Simulation summary

Crystal	Theory	Remark	Result	lab value
PbSnO<sub>3</sub>/Ba<sub>0.5</sub>Pb<sub>0.5</sub>TiO<sub>3</sub> heterostructure, coherently strained to (001)-oriented PbSnO<sub>3</sub>	a dielectric-dependent hybrid + spin-orbit coupling	-	valence-band offset (first layer minus the second layer) -0.041 eV; calculated band gap of the first layer 3.003 eV; calculated band gap of the second layer 2.653 eV	-
β-(Al<sub>0.375</sub>Ga<sub>0.625</sub>)<sub>2</sub>O<sub>3</sub>/β-(Al<sub>0.125</sub>Ga<sub>0.875</sub>)<sub>2</sub>O<sub>3</sub> heterostructure, coherently strained to (010)-oriented β-AlGaO<sub>3</sub>	a dielectric-dependent hybrid + spin-orbit coupling	this method failed a lab check: barrier for holes	valence-band offset (first layer minus the second layer) -0.012 eV	-
InAs/HgCdSe (6.25% Hg) heterostructure, coherently strained to (110)-oriented GaSb	HSE06 + spin-orbit coupling	-	valence-band offset (first layer minus the second layer) 0.745 eV; calculated band gap of the first layer 0.253 eV; calculated band gap of the second layer 1.262 eV	-
β-(Al0.125Ga0.875)2O3/β-Al0.75In0.25GaO3 heterostructure, coherently strained to (010)-oriented β-(Al0.125Ga0.875)2O3	a dielectric-dependent hybrid + spin-orbit coupling	this method failed a lab check: barrier for holes	valence-band offset (first layer minus the second layer) 0.0239 eV	-
Ge/AlPSb (31.25% Sb) heterostructure, coherently strained to (110)-oriented Ge	HSE06 + spin-orbit coupling	-	valence-band offset (first layer minus the second layer) 0.870 eV; calculated band gap of the first layer 0.716 eV; calculated band gap of the second layer 1.405 eV	-
ZnSe/AlAs on GaAs(110)	HSE06 + spin-orbit coupling	-	valence-band offset (first layer minus the second layer) -0.522 eV; calculated band gap of the first layer 2.32 eV; calculated band gap of the second layer 1.97 eV	the interface of ZnSe with AlAs: valence band offset = 0.4 eV (AlAs's edge is the higher)
AlGaN (56.25% Al)/AlN heterostructure, coherently strained to (0001)-oriented AlN	HSE06 + spin-orbit coupling	this method failed a lab check: barrier for holes	valence-band offset (first layer minus the second layer) 0.361 eV	-
SrHfO3/Sr0.5Pb0.5HfO3 on SrHfO3(001)	a dielectric-dependent hybrid + spin-orbit coupling	-	valence-band offset (first layer minus the second layer) -1.23 eV; calculated band gap of the first layer 6.44 eV; calculated band gap of the second layer 4.24 eV	-